RbScZnBrCl5 in P1 was studied in LDA+U (remark: doubtful: it includes the strain energy of another functional's geometry), where its energy of mixing from RbScZnBr6 and RbScZnCl6 in the P312 structure equals -0.347 meV/atom.